Calculated properties

[GGA-PBEsol] ZrIrSb (F-43m): hole effective mass mh* harmonically averaged over directions = 0.361 m_e, Hill-averaged shear modulus GH = 74.50 GPa, isotropic Young's modulus in the Voigt–Reuss–Hill (VRH) scheme = 194.2 GPa, C11 = 257.9 GPa, C12 = 118.3 GPa
[EV93] Sr6SSe3Te2 (C2/m, #12): hole effective mass mh* harmonically averaged over directions = 0.502 m_e
[TASK] BaSrSi (P42/mmc, #131): hole effective mass mh* harmonically averaged over directions = 0.693 m_e
[GGA-PBEsol] RbTiPO5 (Pna21), at 2.5 GPa (remark: doubtful): hole effective mass mh* harmonically averaged over directions = 1.923 m_e
[r²SCAN] MgSr5Se6 (C2/m, #12): hole effective mass mh* harmonically averaged over directions = 0.460 m_e, Γ-point frequency of the computational cell's topmost phonon branch = 187.4 cm⁻¹
[TM] Al2SSe2 (I41md, #109): hole effective mass mh* harmonically averaged over directions = 0.523 m_e
[mBJ] Ba2LuAgO4 (P4/mmm): hole effective mass mh* harmonically averaged over directions = 1.097 m_e
[GGA-PBEsol] CdBa2H6 (Fm-3m, #225): hole effective mass mh* harmonically averaged over directions = 0.303 m_e, Hill-averaged shear modulus GH = 26.73 GPa, isotropic Young's modulus in the Voigt–Reuss–Hill (VRH) scheme = 65.27 GPa, C11 = 73.44 GPa, C12 = 21.74 GPa